Simulation summary

LuLaCdSiO6 [R3] by r²SCAN => mass density 7.658 g cm⁻³, nearest-neighbor distance averaged over all atoms 1.943 Å, a 5.613 Å, unit cell dimension c 13.12 Å, average nearest-neighbor distance at the 6-coordinate Cd site 2.274 Å
Re3B [Pnma] by r²SCAN => mass density 19.07 g cm⁻³, cohesive energy 7.41 eV atom⁻¹, density of states at the Fermi level 0.561 per eV per atom; vs observed: Re3B (Cmcm): density = 19.4 g/cm³
TiTa2O3 [P4/mmm] by r2SCAN+U => mass density 10.54 g cm⁻³, energy relative to competing phases 96 meV per atom, density of states at the Fermi level 0.16 per eV per atom
GaIn2AuO5 [P-3m1] by r²SCAN => mass density 8.21 g cm⁻³, energy relative to competing phases 11 meV per atom, cohesive energy 4.42 eV atom⁻¹
Sn3HfO8 [Pm] by GGA-PBEsol => mass density 6.628 g cm⁻³, nearest-neighbor distance averaged over all atoms 2.055 Å, a 3.981 Å, unit cell dimension b 3.981 Å, unit cell dimension c 10.47 Å, conventional unit cell angle β 90.14 degrees
AlPt4La2Ge3 [P-4m2] by r²SCAN => mass density 11.1 g cm⁻³
Ag5KTe2Se [P42/mnm] by r2SCAN+rVV10 => mass density 6.94 g cm⁻³, cohesive energy 3.06 eV atom⁻¹, density of states at the Fermi level 0.024 per eV per atom
C14H30CoN2O16 [P-1] by r2SCAN+U+rVV10 => mass density 1.77 g cm⁻³
C6Bi11 [P-3m1], nonmagnetic calculation by r2SCAN+rVV10 => mass density 8.82 g cm⁻³, cohesive energy 4.29 eV atom⁻¹, density of states at the Fermi level 0.382 per eV per atom
MnSnGeO5 [C2/c] by r2SCAN+U => mass density 5.51 g cm⁻³
a-Si0.59P0.25Al0.16O2.045 by r2SCAN+rVV10 (remark: a learned potential made the glass) => ρ 2.30 g cm⁻³
Y2S2Te [I4/mmm] by GGA-PBEsol => mass density 4.717 g cm⁻³, nearest-neighbor distance averaged over all atoms 2.834 Å, a 4.399 Å, unit cell dimension c 13.44 Å, average nearest-neighbor distance at the 4-coordinate Y site 2.628 Å
NiCuSrP2 [C2] by r²SCAN => mass density 5.688 g cm⁻³, nearest-neighbor distance averaged over all atoms 2.476 Å, a 5.727 Å, unit cell dimension b 17.19 Å, unit cell dimension c 5.618 Å, conventional unit cell angle β 120.6 degrees
Al2Zn3Ba [P6/mmm] by r2SCAN+rVV10 => mass density 5.34 g cm⁻³, energy relative to competing phases 113 meV per atom, cohesive energy 2.62 eV atom⁻¹, density of states at the Fermi level 0.30 per eV per atom
V2LiO4 [Imma] by r2SCAN+U => mass density 4.01 g cm⁻³, energy relative to competing phases 24 meV per atom
a-Zr0.58Ti0.26Si0.11Hf0.05O2 by r2SCAN+rVV10 (remark: a learned potential made the glass) => ρ 4.975 g cm⁻³, elastic modulus 121.710 GPa, mean cation coordination number 5.975, mean bond length ⟨d⟩ 2.046 Å, formation energy -3.482 eV atom⁻¹
Hf3C2Sb [P63/mmc] by r²SCAN => mass density 12.04 g cm⁻³, energy relative to competing phases 4 meV per atom, cohesive energy 7.07 eV atom⁻¹, density of states at the Fermi level 0.32 per eV per atom
W3HfCl10 [C2/m] by r2SCAN+rVV10 => mass density 4.75 g cm⁻³, energy relative to competing phases 8 meV per atom, cohesive energy 4.57 eV atom⁻¹
chalcopyrite cadmium germanium diarsenide by r2SCAN+rVV10 => mass density 5.58 g cm⁻³, energy relative to competing phases -15 meV per atom, cohesive energy 3.01 eV atom⁻¹; vs observed: density = 5.6 g/cm³ (crystalline state)
Fe0.57Nb0.11Mo0.09B0.23 metallic glass by r²SCAN (remark: a learned potential made the glass) => ρ 7.723 g cm⁻³, formation energy 0.022 eV atom⁻¹
B1 sodium fluoride by r2SCAN+rVV10 => mass density 2.92 g cm⁻³, energy relative to competing phases -625 meV per atom, cohesive energy 3.99 eV atom⁻¹; vs observed: density = 2.78 g/cm³ (villiaumite), cohesive energy = 3.96 eV per atom (NaCl type)
Ba4Fe3TiS8O32 [P-1] by r2SCAN+U => mass density 3.84 g cm⁻³, energy relative to competing phases 56 meV per atom
Ga2Ba3Ge4 [P31m] by r²SCAN => mass density 5.57 g cm⁻³, energy relative to competing phases 21 meV per atom, cohesive energy 3.65 eV atom⁻¹, density of states at the Fermi level 0.42 per eV per atom
ordered MnCo2Ge0.5Si0.5 [Amm2] by r²SCAN => mass density 8.22 g cm⁻³, energy relative to competing phases 61 meV per atom, cohesive energy 4.54 eV atom⁻¹, density of states at the Fermi level 0.31 per eV per atom